Compound	Space group	Case	Method	Remark	Result
AlCr₃	Fm3̄m	at the lattice parameters of Co₃Al	HSE06 hybrid DFT	doubtful	calculated band gap 0.4 eV
TbZn(110) (Pm3̄m)/LiNbO₂(0001) (P6₃/mmc) interface, coincidence cell 2	-	-	r2SCAN+rVV10	this method failed a lab check: work of separation	work of separation 1.22 J/m²
Bi₂La₆Mn	P6̄2m	-	r2SCAN+rVV10	-	states at the Fermi level 0.66 per eV per atom
AlBCMgO₆	R3	-	HSE06 hybrid DFT	-	calculated least direct gap 6.59 eV
amorphous Si₀.₇Hf₀.₃O₁.₂₂N₀.₅₂/Si stack	-	-	r2SCAN with hybrid band edges	a learned potential made the glass; this method failed its lab check	electron barrier 1.901 eV; hole barrier 3.204 eV
AlGa₂N₃ (310)	Cmc2₁	-	r2SCAN meta-GGA	-	surface energy 2.0 J/m2
BaGa₂Se₄	Cccm	vacancy on the Ba sublattice (V_Ba)	r2SCAN+rVV10 with HSE06 band edges	further charges may be stable	emission width at 300 K (electron capture at charge -1) 0.31 eV
WOBr4	I4	Tb on W's site	r2SCAN+rVV10 with HSE06 band edges	further charges may be stable; 4f levels left out	transition level above valence band (0/-1) 0.22 eV; transition level below conduction band (0/-1) 1.58 eV; transition level above valence band (-1/-2) 1.43 eV; transition level below conduction band (-1/-2) 0.37 eV; transition level above valence band (-2/-3) 1.75 eV; transition level below conduction band (-2/-3) 0.05 eV